orthorhombic VPdAu [Pmmn, No. 59], element: Pd / r²SCAN, initial state alone / average Pd 3d5/2 binding energy in the initial-state approximation 335.78 eV / range of initial-state Pd 3d5/2 binding energies across sites 0.00 eV